First-principles data

crystal & symmetry & case & method & remark & magnetic moment per atom [μ_B/atom] \\
\hline
CsTl$_2$MnBr$_8$ & P2/m & - & r²SCAN+U+rVV10 & - & 0.26 \\
AgCo$_4$ & I4/m & +3% biaxial strain in the (001) plane & BLYP & - & 1.31 \\
MnNiSTe & R3m & - & DFT-r2SCAN & - & 0.90 \\
Fe$_4$Pd$_3$Pt$_2$ & Imm2 & - & DFT-PBEsol & - & 1.45 \\
Cr$_2$TiTe$_6$ & C2/m & - & r²SCAN+rVV10 & - & 0.59 \\
GdGa$_3$O$_6$ & R3 & - & r²SCANh & - & 0.70 \\
Cu$_{3}$Pt$_{2}$Sm & P6/mmm & - & DFT-r2SCAN & 4f moments left out & 0.00 \\
Nb$_2$MoIrO$_8$ & Imm2 & - & DFT-PBEsol & - & 0.08 \\